First-principles data

SrNiAg in P21/m, No. 11 was studied in r²SCAN (remark: the magnetic order is undecided), where its magnetic moment equals 0.62 μB per formula unit. IrAlSi6 in R-3, No. 148 was studied in r²SCAN, where its magnetic moment equals 0.00 μB per formula unit. Within r²SCAN, Li5Be2Cd3P5 in C2, No. 5 is found to have a magnetic moment of 0.00 μB per formula unit. Within r2SCAN+rVV10, Y2Te2S in C2/c, No. 15 is found to have a magnetic moment of 0.00 μB per formula unit. Within r²SCAN, NaNbSiO5 in P21/c, No. 14 is found to have a magnetic moment of 0.00 μB per formula unit. BiCuTeBr2 in Pnma, No. 62 was studied in HSEsol, where its magnetic moment equals 0.00 μB per formula unit. Cd2VO4 in P42/ncm, No. 138 was studied in r2SCAN+U, where its magnetic moment equals 0.00 μB per formula unit. geminite (CuHAsO4·H2O) was studied in r2SCAN+U+rVV10, where its magnetic moment equals 0.00 μB per formula unit. Within GGA-PBEsol, rhombohedral BiFeO3 in R3c, No. 161 is found to have a magnetic moment of 0.00 μB per formula unit. CaFeSi2O6 hedenbergite was studied in rev-vdW-DF2, where its magnetic moment equals 4.0 μB per formula unit. Within r2SCAN+rVV10, CsNi2Te3 in R-3m, No. 166 is found to have a magnetic moment of 0.00 μB per formula unit. Within DFT-LDA, Nb2OsAl3 in P63/mmc is found to have a magnetic moment of 0.00 μB per formula unit. Within r²SCAN, LaRh6AlGe3 in P-6m2, No. 187 is found to have a magnetic moment of 0.00 μB per formula unit. Cu2PtSc3O6 in P-3m1 was studied in r²SCAN, where its magnetic moment equals 0.00 μB per formula unit. KSn2VCl8 in P-1 was studied in r2SCAN+U+rVV10, where its magnetic moment equals 2.00 μB per formula unit. Ba7Ca2Mn5O20 in Amm2, No. 38 was studied in r2SCAN+U (remark: the magnetic order is undecided), where its magnetic moment equals 0.00 μB per formula unit. Within rev-vdW-DF2, MnRhCl6 in C2 (remark: another spin order may be lower) is found to have a magnetic moment of 4.0 μB per formula unit. Bi3Fe2CoO9 in C2/m was studied in r²SCAN, where its magnetic moment equals 0.00 μB per formula unit. Within r2SCAN+rVV10, Li2CdTeI2 in Imm2, No. 44 is found to have a magnetic moment of 0.00 μB per formula unit. Within r²SCAN, Ti2NbC in P63/mmc, No. 194 is found to have a magnetic moment of 0.00 μB per formula unit. MgHg4Te5 in I-4m2, No. 119 was studied in r2SCAN+rVV10, where its magnetic moment equals 0.00 μB per formula unit. Within DFT-LDA, LiVPO5 in Pnma, No. 62 (remark: other calculations of this phase find no net moment) is found to have a magnetic moment of 1.00 μB per formula unit. Na2PdSnSe4 in I4/mcm, No. 140 was studied in r²SCAN, where its magnetic moment equals 0.00 μB per formula unit. Er2ZnS4 in Pnma, No. 62 was studied in r2SCAN+rVV10 (remark: 4f moments left out), where its magnetic moment equals 0.00 μB per formula unit. Within HSE, Mg2Er Laves phase (remark: other calculations of this phase find no net moment) is found to have a magnetic moment of 3.43 μB per formula unit. Within r²SCAN, Y3SiN4F in I4/mcm is found to have a magnetic moment of 0.00 μB per formula unit. spinel ZnCo2O4 was studied in r2SCAN+U, where its magnetic moment equals 0.00 μB per formula unit. Within r²SCAN, ScZn2 in P63/mmc is found to have a magnetic moment of 0.00 μB per formula unit. SnS in P213, No. 198 was studied in r2SCAN+rVV10, where its magnetic moment equals 0.00 μB per formula unit. Within r²SCAN, Li3Mn3Ge2 in P-4m2, No. 115 is found to have a magnetic moment of 0.00 μB per formula unit. Hf3TaFe8 in P3m1, No. 156 was studied in GGA-PBE, where its magnetic moment equals 11.87 μB per formula unit. Mg2RuH6 in Fm-3m, No. 225 was studied in r2SCAN+rVV10, where its magnetic moment equals 0.00 μB per formula unit.